Computed values

vdW-DF-C09 predicts that rhombohedral yttrium monochloride [R-3m] has a cell volume (hexagonal axes) of 319.2 Å³ and a number of atoms in the cell of 12.
MACE-MPA-0+D3(BJ) (machine-learned potential) predicts that monoclinic Na2PtO3 (sodium platinum oxide) [C2/m] has a conventional cell volume of 272.5 Å³, a number of atoms in the cell of 24 and a volume per atom of 11.35 Å³.